Calculated properties

Within r²SCAN with spin–orbit coupling, hexagonal WMoSe2S2 in P-6m2 is found to have a spin splitting of the valence band of 0.00 meV and a spin splitting Δ_CB of 24 meV.
monoclinic CaMgSi in P2_1/m was studied in r²SCAN with spin–orbit coupling, where its spin splitting of the valence band equals 0.00 meV, its k-linear spin-splitting coefficient of the valence band equals 0.00 eV Å, its spin splitting Δ_CB equals 0.00 meV and its coefficient α of the linear-in-k spin splitting in the conduction band equals 0.00 eV Å.
Within r²SCAN with spin–orbit coupling, orthorhombic K5AgO2Cl2 in Cmmm is found to have a spin splitting of the valence band of 0.00 meV, a k-linear spin-splitting coefficient of the valence band of 0.00 eV Å, a spin splitting Δ_CB of 0.00 meV and a coefficient α of the linear-in-k spin splitting in the conduction band of 0.00 eV Å.
Within r²SCAN with spin–orbit coupling, rhombohedral PaNBr in R-3m is found to have a spin splitting of the valence band of 0.00 meV, a k-linear spin-splitting coefficient of the valence band of 0.00 eV Å, a spin splitting Δ_CB of 0.00 meV and a coefficient α of the linear-in-k spin splitting in the conduction band of 0.00 eV Å.
cubic K2Mg2Be3F12 in P2_13 was studied in r²SCAN with spin–orbit coupling, where its spin splitting of the valence band equals 8 meV and its spin splitting Δ_CB equals 0.00 meV.
Within r²SCAN with spin–orbit coupling, orthorhombic CaSF in Cmce is found to have a spin splitting of the valence band of 0.00 meV, a k-linear spin-splitting coefficient of the valence band of 0.00 eV Å, a spin splitting Δ_CB of 0.00 meV and a coefficient α of the linear-in-k spin splitting in the conduction band of 0.00 eV Å.
Within r²SCAN with spin–orbit coupling, Ag3AsS3 in R3c is found to have a spin splitting of the valence band of 0.00 meV, a spin splitting Δ_CB of 2 meV and a coefficient α of the linear-in-k spin splitting in the conduction band of 0.13 eV Å.
Within r²SCAN with spin–orbit coupling, rhombohedral Y6CrO12 in R-3 is found to have a spin splitting of the valence band of 0.00 meV, a k-linear spin-splitting coefficient of the valence band of 0.00 eV Å, a spin splitting Δ_CB of 0.00 meV and a coefficient α of the linear-in-k spin splitting in the conduction band of 0.00 eV Å.
rhombohedral CsTlAg2F6 in R3 was studied in r²SCAN with spin–orbit coupling, where its spin splitting of the valence band equals 49 meV and its spin splitting Δ_CB equals 0.00 meV.
β-TlInS2 was studied in r²SCAN with spin–orbit coupling, where its spin splitting of the valence band equals 0.00 meV, its k-linear spin-splitting coefficient of the valence band equals 0.00 eV Å, its spin splitting Δ_CB equals 0.00 meV and its coefficient α of the linear-in-k spin splitting in the conduction band equals 0.00 eV Å.
monoclinic C16H6S6 in C2/c was studied in r²SCAN with spin–orbit coupling, where its spin splitting of the valence band equals 0.00 meV, its k-linear spin-splitting coefficient of the valence band equals 0.00 eV Å, its spin splitting Δ_CB equals 0.00 meV and its coefficient α of the linear-in-k spin splitting in the conduction band equals 0.00 eV Å.
Within r²SCAN with spin–orbit coupling, Rb2GaF5 in P4/mmm is found to have a spin splitting of the valence band of 0.00 meV, a k-linear spin-splitting coefficient of the valence band of 0.00 eV Å, a spin splitting Δ_CB of 0.00 meV and a coefficient α of the linear-in-k spin splitting in the conduction band of 0.00 eV Å.
CH2N4 in P1 was studied in r²SCAN with spin–orbit coupling, where its spin splitting of the valence band equals 0.00 meV and its spin splitting Δ_CB equals 0.00 meV.
Within r²SCAN with spin–orbit coupling, monoclinic SnSe in P2_1/m is found to have a spin splitting of the valence band of 0.00 meV, a k-linear spin-splitting coefficient of the valence band of 0.00 eV Å, a spin splitting Δ_CB of 0.00 meV and a coefficient α of the linear-in-k spin splitting in the conduction band of 0.00 eV Å.
Within r²SCAN with spin–orbit coupling, triclinic Li2C2N8·2H2O in P-1 is found to have a spin splitting of the valence band of 0.00 meV, a k-linear spin-splitting coefficient of the valence band of 0.00 eV Å, a spin splitting Δ_CB of 0.00 meV and a coefficient α of the linear-in-k spin splitting in the conduction band of 0.00 eV Å.
Within r²SCAN with spin–orbit coupling, BaSrMgP2 in Cmc21 is found to have a spin splitting of the valence band of 27 meV, a k-linear spin-splitting coefficient of the valence band of 0.56 eV Å and a spin splitting Δ_CB of 0.00 meV.
CdZnO2 in P3m1 was studied in r²SCAN with spin–orbit coupling, where its spin splitting of the valence band equals 0.00 meV, its k-linear spin-splitting coefficient of the valence band equals 0.11 eV Å, its spin splitting Δ_CB equals 0.00 meV and its coefficient α of the linear-in-k spin splitting in the conduction band equals 0.09 eV Å.
Within r²SCAN with spin–orbit coupling, monoclinic Li5SiP3 in Cc is found to have a spin splitting of the valence band of 1 meV and a spin splitting Δ_CB of 1 meV.
monoclinic (C2H6OS)(CHBr3) in Cc was studied in r²SCAN with spin–orbit coupling, where its spin splitting of the valence band equals 3 meV and its spin splitting Δ_CB equals 12 meV.
Within r²SCAN with spin–orbit coupling, monoclinic Tl2ZrS3 in P2_1/m is found to have a spin splitting of the valence band of 0.00 meV, a k-linear spin-splitting coefficient of the valence band of 0.00 eV Å, a spin splitting Δ_CB of 0.00 meV and a coefficient α of the linear-in-k spin splitting in the conduction band of 0.00 eV Å.
monoclinic NaBaAsS3 in P2_1/c was studied in r²SCAN with spin–orbit coupling, where its spin splitting of the valence band equals 0.00 meV, its k-linear spin-splitting coefficient of the valence band equals 0.00 eV Å, its spin splitting Δ_CB equals 0.00 meV and its coefficient α of the linear-in-k spin splitting in the conduction band equals 0.00 eV Å.
Within r²SCAN with spin–orbit coupling, monoclinic NH4ZrF5·H2O in P2_1/c is found to have a spin splitting of the valence band of 0.00 meV, a k-linear spin-splitting coefficient of the valence band of 0.00 eV Å, a spin splitting Δ_CB of 0.00 meV and a coefficient α of the linear-in-k spin splitting in the conduction band of 0.00 eV Å.
benitoite-type BaSnSi3O9 was studied in r²SCAN with spin–orbit coupling, where its spin splitting of the valence band equals 6 meV and its spin splitting Δ_CB equals 0.00 meV.
rhombohedral RbNa2AcBr6 in R3 was studied in r²SCAN with spin–orbit coupling, where its spin splitting of the valence band equals 1 meV, its spin splitting Δ_CB equals 0.00 meV and its coefficient α of the linear-in-k spin splitting in the conduction band equals 0.10 eV Å.